Computed values

crystal; symmetry; experiment; functional; isochoric heat capacity CV at T = 50 K [J/(mol K)]; isochoric heat capacity CV at T = 100 K [J/(mol K)]; isochoric heat capacity CV at T = 200 K [J/(mol K)]; isochoric heat capacity CV at T = 298 K [J/(mol K)]; isochoric heat capacity CV at T = 600 K [J/(mol K)]; isochoric heat capacity CV at T = 1000 K [J/(mol K)]
ZnSr₂SbP; Cmc2₁; -; r2SCAN+rVV10; 50.5; 90.0; 113.5; 119.5; 123.5; 124.0
RhSrTeO₆; P-31c; -; r2SCAN; 27.9; 69.3; 130.5; 167.4; 206.1; 217.8
reidite (zirconium(IV) silicate) (ZrSiO4); I4₁/a; ZrSiO4 (phase not stated): heat capacity = 98.7 J/(mol K) (298 K); r2SCAN; 5.4; 27.6; 70.8; 97.8; 131.4; 142.8
Er(OH)2Cl; P21/m; -; r2SCAN+rVV10; 18.0; 43.8; 78.6; 98.4; 121.8; 130.8